1. triclinic C12H13NO3RuSi (P-1): r2SCAN+rVV10 mean Bader effective charge QB of N -1.30 e, mean Bader effective charge QB of H 0.05 e, mean Bader effective charge QB of Ru 0.90 e, mean Bader effective charge QB of Si 2.93 e, mean Bader effective charge QB of C 0.04 e, mean Bader effective charge QB of O -1.22 e
2. monoclinic Sc2At2Cl (C2/m): r2SCAN+rVV10 mean Bader effective charge QB of Sc 1.03 e, mean Bader effective charge QB of At -0.63 e, mean Bader effective charge QB of Cl -0.81 e
3. monoclinic TlCoVS3 (P2_1/m): DFT-r2SCAN mean Bader effective charge QB of Tl 0.64 e, mean Bader effective charge QB of Co 0.71 e, mean Bader effective charge QB of V 1.52 e, mean Bader effective charge QB of S -0.95 e
4. hexagonal Zr6AlP2 (P-62m): DFT-r2SCAN mean Bader effective charge QB of Zr 0.92 e, mean Bader effective charge QB of Al -1.56 e, mean Bader effective charge QB of P -1.98 e